DFT results

crystal & symmetry & theory & result \\
\hline
orthorhombic lithium gold antimonide LiAu₂Sb & Pmmn & r2SCAN & net spin moment 0.00 Bohr magnetons per atom \\
KCaCuH4 & P21/m & r2SCAN & average electron effective mass 0.73 mₑ \\